With r2SCAN, we obtain for Y3Ru2In (P4/mmm, #123) a volume of the unit cell (6 atoms) of 131.6 Å³ and a volume per atom of 21.93 Å³.
With rev-vdW-DF2, we obtain for VS2 (P-3m1, #164) a volume of the unit cell of 50.52 Å³ and a number of formula units Z of 1.
With HSE06+D3, we obtain for SiS2-type BeCl2 a volume of the unit cell (12 atoms) of 259.8 Å³.
Calculations on Sr3Zr2SnO9 (P4/mmm, #123) with MACE-MPA-0 (machine-learned potential) yield a volume of the unit cell (Z = 1) of 217.2 Å³.